DFT results

Sc2Cu2Si3 (Cmcm) | r²SCAN | hull distance: 2 meV per atom | atomisation energy per atom: 4.90 eV atom⁻¹ | Fermi-level density of states: 0.26 per eV per atom | bare electronic specific heat coefficient γ: 4.27 mJ/(mol K²) | density: 4.66 g/cc
Ba4AgZn (P4/mmm) | r2SCAN+rVV10 | hull distance: 3 meV per atom | atomisation energy per atom: 2.44 eV atom⁻¹ | Fermi-level density of states: 0.95 per eV per atom | bare electronic specific heat coefficient γ: 13.44 mJ/(mol K²) | density: 4.69 g/cc
Cr2FeIr8 (C2/m) | r²SCAN | hull distance: 64 meV per atom | atomisation energy per atom: 6.40 eV atom⁻¹ | Fermi-level density of states: 0.76 per eV per atom | bare electronic specific heat coefficient γ: 19.8 mJ/(mol K²) | density: 18.59 g/cc | formation energy with SOC: -0.161 eV atom⁻¹
Pd4Pt2B (Fddd) | r²SCAN | hull distance: 3 meV per atom | atomisation energy per atom: 5.03 eV atom⁻¹ | Fermi-level density of states: 0.76 per eV per atom | bare electronic specific heat coefficient γ: 12.60 mJ/(mol K²) | density: 13.88 g/cc | formation energy with SOC: -0.173 eV atom⁻¹
Ag4Zn (Immm) | r²SCAN | hull distance: 17 meV per atom | atomisation energy per atom: 2.60 eV atom⁻¹ | Fermi-level density of states: 0.26 per eV per atom | bare electronic specific heat coefficient γ: 3.10 mJ/(mol K²) | density: 9.91 g/cc
HfFe2B2 (I4/mmm) | r²SCAN | hull distance: 76 meV per atom | atomisation energy per atom: 6.18 eV atom⁻¹ | Fermi-level density of states: 0.29 per eV per atom | bare electronic specific heat coefficient γ: 3.35 mJ/(mol K²) | density: 9.90 g/cc | formation energy with SOC: -0.567 eV atom⁻¹
CeEuP2 (R-3m) | r2SCAN+rVV10 | hull distance: 0.0 meV per atom | atomisation energy per atom: 5.05 eV atom⁻¹ | Fermi-level density of states: 1.73 per eV per atom | bare electronic specific heat coefficient γ: 16.32 mJ/(mol K²) | density: 5.87 g/cc
MgSc5S6 (C2/m) | r²SCAN | hull distance: 44 meV per atom | atomisation energy per atom: 5.30 eV atom⁻¹ | Fermi-level density of states: 0.38 per eV per atom | bare electronic specific heat coefficient γ: 10.7 mJ/(mol K²) | density: 3.46 g/cc
BaLa3Te4 (Cmmm) | r2SCAN+rVV10 | hull distance: 33 meV per atom | atomisation energy per atom: 4.99 eV atom⁻¹ | Fermi-level density of states: 0.58 per eV per atom | bare electronic specific heat coefficient γ: 10.88 mJ/(mol K²) | density: 6.21 g/cc | formation energy with SOC: -1.871 eV atom⁻¹
GdOsRhSi2 (I-4m2) | r²SCAN | hull distance: 0.0 meV per atom | atomisation energy per atom: 6.37 eV atom⁻¹ | Fermi-level density of states: 0.31 per eV per atom | bare electronic specific heat coefficient γ: 3.70 mJ/(mol K²) | density: 10.09 g/cc | formation energy with SOC: -0.981 eV atom⁻¹
MgTa2Pt9 (P4/mmm) | r²SCAN | hull distance: 16 meV per atom | atomisation energy per atom: 6.48 eV atom⁻¹ | Fermi-level density of states: 0.08 per eV per atom | bare electronic specific heat coefficient γ: 2.3 mJ/(mol K²) | density: 19.1 g/cc | formation energy with SOC: -0.730 eV atom⁻¹
NiInTiSe3 (P21/m) | r²SCAN | hull distance: 78 meV per atom | atomisation energy per atom: 4.02 eV atom⁻¹ | Fermi-level density of states: 0.45 per eV per atom | bare electronic specific heat coefficient γ: 6.36 mJ/(mol K²) | density: 5.82 g/cc
CoIr (I41/amd) | r²SCAN | hull distance: 60 meV per atom | atomisation energy per atom: 5.87 eV atom⁻¹ | Fermi-level density of states: 0.95 per eV per atom | bare electronic specific heat coefficient γ: 4.46 mJ/(mol K²) | density: 16.51 g/cc | formation energy with SOC: 0.049 eV atom⁻¹
LaAuSn (P63/mmc) | r²SCAN | hull distance: 18 meV per atom | atomisation energy per atom: 4.48 eV atom⁻¹ | Fermi-level density of states: 0.23 per eV per atom | bare electronic specific heat coefficient γ: 1.62 mJ/(mol K²) | density: 9.35 g/cc | formation energy with SOC: -0.952 eV atom⁻¹
Hf3Ni2Pd2P4 (Pm) | r²SCAN | hull distance: 34 meV per atom | atomisation energy per atom: 5.58 eV atom⁻¹ | Fermi-level density of states: 0.14 per eV per atom | bare electronic specific heat coefficient γ: 3.5 mJ/(mol K²) | density: 9.64 g/cc | formation energy with SOC: -1.019 eV atom⁻¹
Heusler Ru2TiAl (Fm-3m) | r²SCAN | hull distance: 0.0 meV per atom | atomisation energy per atom: 6.05 eV atom⁻¹ | Fermi-level density of states: 0.88 per eV per atom | bare electronic specific heat coefficient γ: 8.24 mJ/(mol K²) | density: 8.30 g/cc
TiMo5Si2 (P-4m2) | r²SCAN | hull distance: 0.0 meV per atom | atomisation energy per atom: 5.71 eV atom⁻¹ | Fermi-level density of states: 0.43 per eV per atom | bare electronic specific heat coefficient γ: 8.16 mJ/(mol K²) | density: 8.32 g/cc
Sr2YPd4Ge3 (P-4m2) | r²SCAN | hull distance: 72 meV per atom | atomisation energy per atom: 4.36 eV atom⁻¹ | Fermi-level density of states: 0.44 per eV per atom | bare electronic specific heat coefficient γ: 10.4 mJ/(mol K²) | density: 7.13 g/cc
Ni5Pt2Cu2 (C2/m) | r²SCAN | hull distance: 52 meV per atom | atomisation energy per atom: 4.76 eV atom⁻¹ | Fermi-level density of states: 0.95 per eV per atom | bare electronic specific heat coefficient γ: 20.16 mJ/(mol K²) | density: 12.54 g/cc | formation energy with SOC: -0.045 eV atom⁻¹
Pd3Ga2S2 (R-3m) | r²SCAN | hull distance: 251 meV per atom | atomisation energy per atom: 3.82 eV atom⁻¹ | Fermi-level density of states: 0.32 per eV per atom | bare electronic specific heat coefficient γ: 5.32 mJ/(mol K²) | density: 7.27 g/cc
ScRh4Sn2 (R-3m) | r²SCAN | hull distance: 61 meV per atom | atomisation energy per atom: 5.25 eV atom⁻¹ | Fermi-level density of states: 0.27 per eV per atom | bare electronic specific heat coefficient γ: 4.41 mJ/(mol K²) | density: 9.53 g/cc | formation energy with SOC: -0.632 eV atom⁻¹
LaSnBi3 (Pbcm) | r2SCAN+rVV10 | hull distance: 78 meV per atom | atomisation energy per atom: 3.52 eV atom⁻¹ | Fermi-level density of states: 0.38 per eV per atom | bare electronic specific heat coefficient γ: 4.45 mJ/(mol K²) | density: 9.34 g/cc | formation energy with SOC: -0.453 eV atom⁻¹
Ca3Pd4Sn2P2 (P-3m1) | r²SCAN | hull distance: 88 meV per atom | atomisation energy per atom: 4.12 eV atom⁻¹ | Fermi-level density of states: 0.23 per eV per atom | bare electronic specific heat coefficient γ: 5.8 mJ/(mol K²) | density: 6.27 g/cc | formation energy with SOC: -0.847 eV atom⁻¹
Pu2NiSb4 (P-4m2) | r2SCAN+rVV10 | hull distance: 0.0 meV per atom | atomisation energy per atom: 4.08 eV atom⁻¹ | Fermi-level density of states: 0.52 per eV per atom | bare electronic specific heat coefficient γ: 8.54 mJ/(mol K²) | density: 9.93 g/cc | formation energy with SOC: -0.713 eV atom⁻¹